At the r2SCAN level, KPdSn (C2/m, monoclinic) shows an energy above the ground-state hull of 0.0 meV atom⁻¹, an E$_{coh}$ per atom of 3.18 eV atom⁻¹, a DOS(E$_{F}$) of 0.23 per eV per atom, a band value of the electronic specific heat coefficient of 1.62 mJ/(mol K²), a ρ of 4.93 g/cm3 and a formation energy E$_{f}$ calculated with spin–orbit coupling (SOC) of -0.439 eV atom⁻¹. At the r2SCAN level, ScMg$_{2}$Pd (F$\bar{4}$3m, cubic) shows an energy above the ground-state hull of 76 meV atom⁻¹, an E$_{coh}$ per atom of 3.28 eV atom⁻¹, a DOS(E$_{F}$) of 0.74 per eV per atom, a band value of the electronic specific heat coefficient of 7.00 mJ/(mol K²) and a ρ of 4.42 g/cm3. According to r2SCAN, SrCaAu$_{2}$ (P4/mmm, tetragonal) has an energy above the ground-state hull of 51 meV atom⁻¹, an E$_{coh}$ per atom of 3.47 eV atom⁻¹, a DOS(E$_{F}$) of 0.66 per eV per atom, a band value of the electronic specific heat coefficient of 6.20 mJ/(mol K²), a ρ of 8.50 g/cm3 and a formation energy E$_{f}$ calculated with spin–orbit coupling (SOC) of -0.786 eV atom⁻¹. At the r2SCAN level, Pd$_{4}$Zn$_{3}$Al$_{2}$ (C2/m, monoclinic) shows an energy above the ground-state hull of 38 meV atom⁻¹, an E$_{coh}$ per atom of 3.77 eV atom⁻¹, a DOS(E$_{F}$) of 0.26 per eV per atom, a band value of the electronic specific heat coefficient of 5.58 mJ/(mol K²) and a ρ of 8.84 g/cm3. At the r2SCAN level, TaPd$_{5}$Pt$_{6}$ (Immm, orthorhombic) shows an energy above the ground-state hull of 0.0 meV atom⁻¹, an E$_{coh}$ per atom of 5.53 eV atom⁻¹, a DOS(E$_{F}$) of 1.05 per eV per atom, a band value of the electronic specific heat coefficient of 29.5 mJ/(mol K²), a ρ of 17.14 g/cm3 and a formation energy E$_{f}$ calculated with spin–orbit coupling (SOC) of -0.315 eV atom⁻¹. At the r2SCAN+rVV10 level, Sc$_{3}$Se$_{4}$ (R$\bar{3}$m, rhombohedral) shows an energy above the ground-state hull of 105 meV atom⁻¹, an E$_{coh}$ per atom of 5.23 eV atom⁻¹, a DOS(E$_{F}$) of 0.29 per eV per atom, a band value of the electronic specific heat coefficient of 4.83 mJ/(mol K²) and a ρ of 4.62 g/cm3. According to r2SCAN, BaMg$_{4}$AgIn$_{2}$ (R$\bar{3}$m, rhombohedral) has an energy above the ground-state hull of 106 meV atom⁻¹, an E$_{coh}$ per atom of 2.29 eV atom⁻¹, a DOS(E$_{F}$) of 0.30 per eV per atom, a band value of the electronic specific heat coefficient of 5.60 mJ/(mol K²) and a ρ of 4.54 g/cm3. According to r2SCAN, Cu$_{8}$O$_{7}$ (I$\bar{4}$m2, tetragonal) has an energy above the ground-state hull of 86 meV atom⁻¹, an E$_{coh}$ per atom of 4.04 eV atom⁻¹, a DOS(E$_{F}$) of 0.14 per eV per atom, a band value of the electronic specific heat coefficient of 5.1 mJ/(mol K²) and a ρ of 6.16 g/cm3. At the r2SCAN level, tetragonal SrFeRuGe2 (I-4m2, no. 119) shows an energy above the ground-state hull of 53 meV atom⁻¹, an E$_{coh}$ per atom of 4.50 eV atom⁻¹, a DOS(E$_{F}$) of 0.38 per eV per atom, a band value of the electronic specific heat coefficient of 4.50 mJ/(mol K²) and a ρ of 6.91 g/cm3. At the r2SCAN level, Sr2Ca8Mg (C2/m) shows an energy above the ground-state hull of 46 meV atom⁻¹, an E$_{coh}$ per atom of 1.97 eV atom⁻¹, a DOS(E$_{F}$) of 0.87 per eV per atom, a band value of the electronic specific heat coefficient of 22.4 mJ/(mol K²) and a ρ of 1.82 g/cm3. According to r2SCAN, AgIn$_{4}$Ga$_{5}$ (C2, monoclinic) has an energy above the ground-state hull of 73 meV atom⁻¹, an E$_{coh}$ per atom of 2.61 eV atom⁻¹, a DOS(E$_{F}$) of 0.38 per eV per atom, a band value of the electronic specific heat coefficient of 8.9 mJ/(mol K²) and a ρ of 7.07 g/cm3. According to r2SCAN, SrMg2ZnIn4 (R-3m) has an energy above the ground-state hull of 127 meV atom⁻¹, an E$_{coh}$ per atom of 2.24 eV atom⁻¹, a DOS(E$_{F}$) of 0.31 per eV per atom, a band value of the electronic specific heat coefficient of 5.84 mJ/(mol K²) and a ρ of 5.37 g/cm3. At the r2SCAN level, Fe$_{3}$Rh$_{12}$Zn (P4/mmm, tetragonal) shows an energy above the ground-state hull of 56 meV atom⁻¹, an E$_{coh}$ per atom of 5.16 eV atom⁻¹, a DOS(E$_{F}$) of 0.81 per eV per atom, a band value of the electronic specific heat coefficient of 30.6 mJ/(mol K²) and a ρ of 11.28 g/cm3. At the r2SCAN level, Hf$_{2}$PdP$_{2}$ (P6$_{3}$/mmc, hexagonal) shows an energy above the ground-state hull of 112 meV atom⁻¹, an E$_{coh}$ per atom of 5.85 eV atom⁻¹, a DOS(E$_{F}$) of 0.18 per eV per atom, a band value of the electronic specific heat coefficient of 2.05 mJ/(mol K²), a ρ of 10.31 g/cm3 and a formation energy E$_{f}$ calculated with spin–orbit coupling (SOC) of -1.127 eV atom⁻¹. At the r2SCAN level, Ta$_{5}$Mn$_{6}$Al (Immm, orthorhombic) shows an energy above the ground-state hull of 55 meV atom⁻¹, an E$_{coh}$ per atom of 5.35 eV atom⁻¹, a DOS(E$_{F}$) of 0.60 per eV per atom, a band value of the electronic specific heat coefficient of 16.9 mJ/(mol K²), a ρ of 12.59 g/cm3 and a formation energy E$_{f}$ calculated with spin–orbit coupling (SOC) of -0.128 eV atom⁻¹. At the r2SCAN level, Tl$_{3}$Mn$_{3}$VS$_{8}$ (R$\bar{3}$m, rhombohedral) shows an energy above the ground-state hull of 46 meV atom⁻¹, an E$_{coh}$ per atom of 3.75 eV atom⁻¹, a DOS(E$_{F}$) of 0.37 per eV per atom, a band value of the electronic specific heat coefficient of 13.1 mJ/(mol K²), a ρ of 5.59 g/cm3 and a formation energy E$_{f}$ calculated with spin–orbit coupling (SOC) of -0.777 eV atom⁻¹. According to r2SCAN, LaY$_{3}$P$_{4}$ (Cmmm, orthorhombic) has an energy above the ground-state hull of 21 meV atom⁻¹, an E$_{coh}$ per atom of 5.57 eV atom⁻¹, a DOS(E$_{F}$) of 0.06 per eV per atom, a band value of the electronic specific heat coefficient of 1.20 mJ/(mol K²) and a ρ of 4.54 g/cm3. According to r2SCAN, Sc$_{2}$MgPd$_{4}$Al (P4/mmm, tetragonal) has an energy above the ground-state hull of 3 meV atom⁻¹, an E$_{coh}$ per atom of 4.62 eV atom⁻¹, a DOS(E$_{F}$) of 0.51 per eV per atom, a band value of the electronic specific heat coefficient of 9.60 mJ/(mol K²) and a ρ of 7.18 g/cm3. According to r2SCAN+rVV10, RbMgZrSe$_{3}$ (P2$_{1}$/m, monoclinic) has an energy above the ground-state hull of 69 meV atom⁻¹, an E$_{coh}$ per atom of 4.28 eV atom⁻¹, a DOS(E$_{F}$) of 0.09 per eV per atom, a band value of the electronic specific heat coefficient of 1.32 mJ/(mol K²) and a ρ of 4.30 g/cm3. At the r2SCAN level, Y$_{6}$CuAg$_{5}$ (Immm, orthorhombic) shows an energy above the ground-state hull of 8 meV atom⁻¹, an E$_{coh}$ per atom of 3.88 eV atom⁻¹, a DOS(E$_{F}$) of 0.56 per eV per atom, a band value of the electronic specific heat coefficient of 15.8 mJ/(mol K²) and a ρ of 6.74 g/cm3. At the r2SCAN level, V$_{3}$W$_{2}$Mo (Cmmm, orthorhombic) shows an energy above the ground-state hull of 22 meV atom⁻¹, an E$_{coh}$ per atom of 6.01 eV atom⁻¹, a DOS(E$_{F}$) of 0.89 per eV per atom, a band value of the electronic specific heat coefficient of 12.54 mJ/(mol K²), a ρ of 11.74 g/cm3 and a formation energy E$_{f}$ calculated with spin–orbit coupling (SOC) of -0.074 eV atom⁻¹. According to r2SCAN, Ti$_{6}$Fe$_{5}$Ni (Cmmm, orthorhombic) has an energy above the ground-state hull of 14 meV atom⁻¹, an E$_{coh}$ per atom of 4.92 eV atom⁻¹, a DOS(E$_{F}$) of 0.49 per eV per atom, a band value of the electronic specific heat coefficient of 13.9 mJ/(mol K²) and a ρ of 6.56 g/cm3. According to r2SCAN, Sr$_{2}$AuGe (P4/mmm, tetragonal) has an energy above the ground-state hull of 106 meV atom⁻¹, an E$_{coh}$ per atom of 3.39 eV atom⁻¹, a DOS(E$_{F}$) of 0.47 per eV per atom, a band value of the electronic specific heat coefficient of 4.40 mJ/(mol K²), a ρ of 6.61 g/cm3 and a formation energy E$_{f}$ calculated with spin–orbit coupling (SOC) of -0.654 eV atom⁻¹. According to r2SCAN, CaGe$_{2}$ (P6$_{3}$mc, hexagonal) has an energy above the ground-state hull of 0.0 meV atom⁻¹, an E$_{coh}$ per atom of 3.84 eV atom⁻¹, a DOS(E$_{F}$) of 0.09 per eV per atom, a band value of the electronic specific heat coefficient of 0.66 mJ/(mol K²) and a ρ of 4.38 g/cm3. According to r2SCAN, HfCoIrGa (F$\bar{4}$3m, cubic) has an energy above the ground-state hull of 0.0 meV atom⁻¹, an E$_{coh}$ per atom of 5.96 eV atom⁻¹, a DOS(E$_{F}$) of 0.28 per eV per atom, a band value of the electronic specific heat coefficient of 2.60 mJ/(mol K²), a ρ of 13.97 g/cm3 and a formation energy E$_{f}$ calculated with spin–orbit coupling (SOC) of -0.698 eV atom⁻¹. According to r2SCAN, Sc$_{4}$CuAg$_{3}$ (P4/mmm, tetragonal) has an energy above the ground-state hull of 4 meV atom⁻¹, an E$_{coh}$ per atom of 3.84 eV atom⁻¹, a DOS(E$_{F}$) of 0.67 per eV per atom, a band value of the electronic specific heat coefficient of 12.72 mJ/(mol K²) and a ρ of 6.14 g/cm3. According to r2SCAN+U+rVV10, Rb$_{3}$KMn$_{2}$Cl$_{9}$ (P$\bar{3}$m1, trigonal) has an energy above the ground-state hull of 38 meV atom⁻¹, a DOS(E$_{F}$) of 0.17 per eV per atom, a band value of the electronic specific heat coefficient of 5.9 mJ/(mol K²) and a ρ of 2.83 g/cm3. At the r2SCAN level, Cu$_{3}$Au$_{4}$In (I4/mmm, tetragonal) shows an energy above the ground-state hull of 33 meV atom⁻¹, an E$_{coh}$ per atom of 3.55 eV atom⁻¹, a DOS(E$_{F}$) of 0.30 per eV per atom, a band value of the electronic specific heat coefficient of 5.60 mJ/(mol K²), a ρ of 14.43 g/cm3 and a formation energy E$_{f}$ calculated with spin–orbit coupling (SOC) of -0.086 eV atom⁻¹. At the r2SCAN level, UCo$_{2}$Zn$_{20}$ (Fd$\bar{3}$m, cubic) shows an energy above the ground-state hull of 11 meV atom⁻¹, an E$_{coh}$ per atom of 2.03 eV atom⁻¹, a DOS(E$_{F}$) of 0.33 per eV per atom, a band value of the electronic specific heat coefficient of 17.7 mJ/(mol K²), a ρ of 8.26 g/cm3 and a formation energy E$_{f}$ calculated with spin–orbit coupling (SOC) of -0.099 eV atom⁻¹. In the lab, it shows a Sommerfeld coefficient of 230 mJ/(mol K²). At the r2SCAN level, Sr$_{4}$Cu$_{3}$Ag (Pmm2, orthorhombic) shows an energy above the ground-state hull of 42 meV atom⁻¹, an E$_{coh}$ per atom of 2.80 eV atom⁻¹, a DOS(E$_{F}$) of 0.58 per eV per atom, a band value of the electronic specific heat coefficient of 11.04 mJ/(mol K²) and a ρ of 4.63 g/cm3. At the r2SCAN level, Y$_{2}$Ni$_{4}$AlGe$_{3}$ (P$\bar{4}$m2, tetragonal) shows an energy above the ground-state hull of 13 meV atom⁻¹, an E$_{coh}$ per atom of 4.94 eV atom⁻¹, a DOS(E$_{F}$) of 0.55 per eV per atom, a band value of the electronic specific heat coefficient of 12.9 mJ/(mol K²) and a ρ of 6.93 g/cm3. At the r2SCAN+rVV10 level, TiSbS3 (Pnma) shows an energy above the ground-state hull of 33 meV atom⁻¹, an E$_{coh}$ per atom of 4.37 eV atom⁻¹, a DOS(E$_{F}$) of 0.19 per eV per atom, a band value of the electronic specific heat coefficient of 2.30 mJ/(mol K²), a ρ of 4.16 g/cm3 and a formation energy E$_{f}$ calculated with spin–orbit coupling (SOC) of -0.978 eV atom⁻¹.